First-principles data

1. RhPd2Pt5 (Fmmm): DFT (r2SCAN) average on-site plus induced spin moment μ_s per Rh 1.22 μB, average on-site plus induced spin moment μ_s per Pd 0.34 μB
2. NaEuAsS4 (Ama2): r²SCAN+U average on-site plus induced spin moment μ_s per Eu 6.98 μB